Computed values

At the r²SCAN level, ZnCu2SiTeS3 (Cm) shows a theoretical minimum vertical gap between the valence and conduction bands of 1.21 eV and a theoretical E_g (with SOC) of 1.17 eV. According to r2SCAN+rVV10, La6AuAs5 (C2/m) has an E_f of -1.63 eV/atom.